Crystal & Space group & Method & Unit cell volume (Z = 1) [Å³] \\
\hline
tetragonal CuPdV$_{2}$ & P4/mmm, no. 123 & AM05 & 51.36 \\